Computed values

Calculations on SiAs2 (silicon diarsenide) (C2/m) with r2SCAN+rVV10 shifted to the HSE06 gap yield a calculated onset–gap separation (E_onset − E_gap) of 0.64 eV, a threshold energy for direct absorption of 10 per micrometer of 2.71 eV, a direct absorption coefficient at 589 nm of 4.4 per μm and an ideal solar conversion efficiency of a 0.5 micron thick PV cell without phonon-assisted absorption of 15.7 %.

Calculations on BaOsO5 (Imm2) with r2SCAN shifted to the HSE06 gap yield a calculated onset–gap separation (E_onset − E_gap) of 0.12 eV, a threshold energy for direct absorption of 10 per micrometer of 3.87 eV, a direct absorption coefficient at 589 nm of 0.00 per μm and an ideal solar conversion efficiency of a 0.5 micron thick PV cell without phonon-assisted absorption of 5.2 %.

With r2SCAN+rVV10 shifted to the HSE06 gap, we obtain for SrYb2SbBr3 (P4/mmm) a calculated onset–gap separation (E_onset − E_gap) of 0.00 eV, a threshold energy for direct absorption of 10 per micrometer of 1.77 eV, a direct absorption coefficient at 589 nm of 26 per μm and an ideal solar conversion efficiency of a 0.5 micron thick PV cell without phonon-assisted absorption of 28.7 %.

With r2SCAN+rVV10 shifted to the HSE06 gap, we obtain for Cd3Zn2TeSe4 (Imm2) a calculated onset–gap separation (E_onset − E_gap) of 0.45 eV, a threshold energy for direct absorption of 10 per micrometer of 3.03 eV, a direct absorption coefficient at 589 nm of 3.8 per μm and an ideal solar conversion efficiency of a 0.5 micron thick PV cell without phonon-assisted absorption of 24.5 %.

Calculations on CsRuSe2 (C2/c) with r2SCAN+rVV10 shifted to the HSE06 gap yield a calculated onset–gap separation (E_onset − E_gap) of 0.29 eV, a threshold energy for direct absorption of 10 per micrometer of 1.40 eV and an ideal solar conversion efficiency of a 0.5 micron thick PV cell without phonon-assisted absorption of 23.1 %.

Calculations on NaLiTi2O4 (P1) with r2SCAN+U shifted to the HSE06 gap yield a calculated onset–gap separation (E_onset − E_gap) of 0.69 eV, a threshold energy for direct absorption of 10 per micrometer of 2.50 eV, a direct absorption coefficient at 589 nm of 0.13 per μm and an ideal solar conversion efficiency of a 0.5 micron thick PV cell without phonon-assisted absorption of 11.5 %.

Calculations on Ba3CeCr2O9 (C2) with r2SCAN+U shifted to the HSE06 gap yield a calculated onset–gap separation (E_onset − E_gap) of 0.20 eV, a threshold energy for direct absorption of 10 per micrometer of 2.74 eV, a direct absorption coefficient at 589 nm of 0.00 per μm and an ideal solar conversion efficiency of a 0.5 micron thick PV cell without phonon-assisted absorption of 9.1 %.

Calculations on GeSi15 (P-1) with r2SCAN shifted to the HSE06 gap yield a calculated onset–gap separation (E_onset − E_gap) of 1.82 eV, a threshold energy for direct absorption of 10 per micrometer of 3.17 eV, a direct absorption coefficient at 589 nm of 0.069 per μm and an ideal solar conversion efficiency of a 0.5 micron thick PV cell without phonon-assisted absorption of 3.4 %.

With r2SCAN+rVV10 shifted to the HSE06 gap, we obtain for AuAlTe2 (P42/m) a calculated onset–gap separation (E_onset − E_gap) of 0.53 eV, a threshold energy for direct absorption of 10 per micrometer of 3.38 eV, a direct absorption coefficient at 589 nm of 0.00 per μm and an ideal solar conversion efficiency of a 0.5 micron thick PV cell without phonon-assisted absorption of 4.2 %.

With r2SCAN+rVV10 shifted to the HSE06 gap, we obtain for InAlSb2 (P-4m2) a calculated onset–gap separation (E_onset − E_gap) of 0.10 eV, a threshold energy for direct absorption of 10 per micrometer of 2.18 eV, a direct absorption coefficient at 589 nm of 7.7 per μm and an ideal solar conversion efficiency of a 0.5 micron thick PV cell without phonon-assisted absorption of 29.6 %.

Calculations on TlCeCuS3 (Cmcm) with r2SCAN shifted to the HSE06 gap yield a calculated onset–gap separation (E_onset − E_gap) of 0.17 eV, a threshold energy for direct absorption of 10 per micrometer of 2.09 eV, a direct absorption coefficient at 589 nm of 10 per μm and an ideal solar conversion efficiency of a 0.5 micron thick PV cell without phonon-assisted absorption of 25.4 %.

Calculations on Cs2US2Br4 (C2/m) with r2SCAN+rVV10 shifted to the HSE06 gap yield a calculated onset–gap separation (E_onset − E_gap) of 0.16 eV, a threshold energy for direct absorption of 10 per micrometer of 2.84 eV, a direct absorption coefficient at 589 nm of 0.00 per μm and an ideal solar conversion efficiency of a 0.5 micron thick PV cell without phonon-assisted absorption of 8.4 %.

Calculations on Na8P2S (C2/m) with r2SCAN shifted to the HSE06 gap yield a calculated onset–gap separation (E_onset − E_gap) of 0.31 eV, a threshold energy for direct absorption of 10 per micrometer of 2.48 eV, a direct absorption coefficient at 589 nm of 6.9 per μm and an ideal solar conversion efficiency of a 0.5 micron thick PV cell without phonon-assisted absorption of 26.3 %.

With r2SCAN+U shifted to the HSE06 gap, we obtain for CoAuO2 (P63/mmc) a calculated onset–gap separation (E_onset − E_gap) of 0.90 eV, a threshold energy for direct absorption of 10 per micrometer of 2.32 eV, a direct absorption coefficient at 589 nm of 0.00 per μm and an ideal solar conversion efficiency of a 0.5 micron thick PV cell without phonon-assisted absorption of 8.7 %.

Calculations on RbLiF3 (P21/c) with r2SCAN shifted to the HSE06 gap yield a calculated onset–gap separation (E_onset − E_gap) of 0.01 eV, a threshold energy for direct absorption of 10 per micrometer of 2.69 eV, a direct absorption coefficient at 589 nm of 0.00 per μm and an ideal solar conversion efficiency of a 0.5 micron thick PV cell without phonon-assisted absorption of 8.9 %.

Calculations on Ca2GeAs2 (Cmc21) with r2SCAN shifted to the HSE06 gap yield a calculated onset–gap separation (E_onset − E_gap) of 0.38 eV, a threshold energy for direct absorption of 10 per micrometer of 1.77 eV, a direct absorption coefficient at 589 nm of 21 per μm and an ideal solar conversion efficiency of a 0.5 micron thick PV cell without phonon-assisted absorption of 12.5 %.